Computed values

We ran r2SCAN on Cr2Pt9Ga (P4/mmm) and found that its shear modulus is 85.1 GPa, its Young's modulus is 228 GPa, its Poisson ratio is 0.34, its density is 18 g/cm³, its hydrostatic bulk modulus is 238 GPa and its universal anisotropy index is 0.15.